orthorhombic PtRhO4 (space group No. 65), neutral V_Rh, 24-atom host supercell, chemical potentials taken from the elemental phases
functional: DFT-LDA
remark: doubtful: it includes the strain energy of another functional's geometry
formation enthalpy: 5.05 eV

monoclinic VTi3O8 (space group No. 12)
functional: GGA-PBEsol
volume per atom: 10.1 Å³ per atom

Si with 10% Ge, doped with 10^19.15 cm⁻³ Ga, grown at 700 °C
functional: VASP (PBEsol with hybrid band edges)
log₁₀(p/cm⁻³): 19.15
log10(compensating charge concentration [cm^-3]): 13.1
chemical-potential supersaturation: 0.0154 eV

orthorhombic RuKF4 (space group No. 63)
functional: r2SCAN meta-GGA
maximum local magnetic moment: 0.64 μB
spontaneous magnetization: 0.00 T
ferromagnetic stabilization energy relative to the lowest competing magnetic order: -33 meV per magnetic atom

hexagonal ThBaN2 (space group No. 194)
functional: r2SCAN meta-GGA
magnetic moment: 0.00 μB/atom

Cs3FeCl4F2 (space group P4/mmm)
functional: r2SCAN+U+rVV10
maximum local magnetic moment: 4.04 μB
spontaneous magnetization: 0.00 T

monoclinic AlNaSiO4 (space group No. 7)
functional: r2SCAN+rVV10
εs: 4.9
observed: AlNaSiO4 (nepheline, P63): static permittivity 6.2 (at 50 Hz)

monoclinic PbIBr (space group No. 11)
functional: r2SCAN+rVV10
volume per atom: 36.4 Å³ per atom

Ca5Sb3 (space group P63/mcm)
functional: r2SCAN+rVV10
magnetic moment: 0.12 μB/atom

Ti2CS (space group P63/mmc), +2% biaxial strain in the (0001) plane
functional: RPBE
DOS within ~0.2 eV of EF: 0.305 states/eV per atom
strain energy per atom: 11.38 meV atom⁻¹
average in-plane stress (tensile positive): 6.590 GPa

In2SiF6 (space group Fm-3m)
functional: r2SCAN meta-GGA
mean refractive index change per unit pressure: 27.31 10⁻³ per GPa
largest stress-optical coefficient: 48.61 per TPa
highest AO figure of merit for longitudinal acoustic waves: 46.67 10⁻¹⁵ s³/kg
maximum Brillouin figure of merit n⁷p²/(ρv): 341.9 10⁻⁹ m² s/kg

TiCuGa (space group P63/mmc)
functional: r2SCAN+rVV10
magnetic moment: 0.00 μB/atom